First-principles data

tetragonal CaIn$_2$Ir$_2$ [I4/mmm, #139], started as I4/mmm by MACE-MPA-0 (machine-learned potential) -> energy relative to the Fmmm structure 0.000 meV/atom